{"compound": "NbVMnH", "space_group": "C2/m", "method": "PBEsol", "remark": "the magnetic order is undecided", "maximum local magnetic moment [μ_B]": 1.41, "net magnetization [T]": 0.00, "magnitude of the spin polarization at the Fermi level [%]": 0.00, "energy by which FM order is favored over the best competing order [meV per magnetic atom]": -2}
{"compound": "U2Co2Au5Ge4", "space_group": "I4/mmm, no. 139", "method": "r2SCAN", "maximum local magnetic moment [μ_B]": 2.41, "net magnetization [T]": 0.00, "magnitude of the spin polarization at the Fermi level [%]": 0.00, "energy by which FM order is favored over the best competing order [meV per magnetic atom]": -42}
{"compound": "Ba3Ru2O7", "space_group": "I4/mmm, no. 139", "method": "r2SCAN", "remark": "the magnetic order is undecided", "maximum local magnetic moment [μ_B]": 1.14, "net magnetization [T]": 0.28, "magnitude of the spin polarization at the Fermi level [%]": 77, "energy by which FM order is favored over the best competing order [meV per magnetic atom]": 1}
{"compound": "Fe2OsAl", "space_group": "F-43m, no. 216", "method": "r2SCAN", "maximum local magnetic moment [μ_B]": 2.87, "net magnetization [T]": 1.34, "magnitude of the spin polarization at the Fermi level [%]": 43, "energy by which FM order is favored over the best competing order [meV per magnetic atom]": 5.3}
{"compound": "Gd3Pd2Tl3", "space_group": "P-62m, no. 189", "method": "r2SCAN", "maximum local magnetic moment [μ_B]": 7.11, "net magnetization [T]": 0.00, "magnitude of the spin polarization at the Fermi level [%]": 0.00, "energy by which FM order is favored over the best competing order [meV per magnetic atom]": -8}
{"compound": "Fe8AuB8", "space_group": "Pmmn, no. 59", "method": "r2SCAN", "remark": "the magnetic order is undecided", "maximum local magnetic moment [μ_B]": 2.06, "net magnetization [T]": 1.24, "magnitude of the spin polarization at the Fermi level [%]": 46, "energy by which FM order is favored over the best competing order [meV per magnetic atom]": 1}
{"compound": "Zr2Mn3Ni", "space_group": "P6_3/mmc, no. 194", "method": "r2SCAN", "maximum local magnetic moment [μ_B]": 3.29, "net magnetization [T]": 0.94, "magnitude of the spin polarization at the Fermi level [%]": 51, "energy by which FM order is favored over the best competing order [meV per magnetic atom]": 22}
{"compound": "Ti7Tc3O20", "space_group": "I41md", "method": "r2SCAN+U", "maximum local magnetic moment [μ_B]": 1.61, "net magnetization [T]": 0.11}
{"compound": "Gd3FeO6", "space_group": "Cmc2_1, no. 36", "method": "r2SCAN", "remark": "the magnetic order is undecided", "maximum local magnetic moment [μ_B]": 6.87, "net magnetization [T]": 0.76, "energy by which FM order is favored over the best competing order [meV per magnetic atom]": -15}
{"compound": "Ti2Mn4AlSi", "space_group": "P4/mmm", "method": "r2SCAN", "remark": "the magnetic order is undecided", "maximum local magnetic moment [μ_B]": 2.75, "net magnetization [T]": 0.87, "magnitude of the spin polarization at the Fermi level [%]": 17}
{"compound": "Sc2Si", "space_group": "Pnma", "method": "r2SCAN", "maximum local magnetic moment [μ_B]": 0.49, "net magnetization [T]": 0.35, "magnitude of the spin polarization at the Fermi level [%]": 13, "energy by which FM order is favored over the best competing order [meV per magnetic atom]": 27}
{"compound": "Nb6VGe", "space_group": "Pm-3, no. 200", "method": "r2SCAN", "maximum local magnetic moment [μ_B]": 1.10, "net magnetization [T]": 0.06, "magnitude of the spin polarization at the Fermi level [%]": 22, "energy by which FM order is favored over the best competing order [meV per magnetic atom]": 22}
{"compound": "MnB2", "space_group": "R-3m", "method": "r2SCAN", "maximum local magnetic moment [μ_B]": 2.10, "net magnetization [T]": 0.00, "magnitude of the spin polarization at the Fermi level [%]": 0.00, "energy by which FM order is favored over the best competing order [meV per magnetic atom]": -136, "experimental value": "MnB2 (AlB2 type, P6/mmm): saturation moment per atom 0.0833 μB (bulk magnetic measurements); MnB2 (P6/mmm): ordered moment 2.6 μB (for Mn, 77 K)"}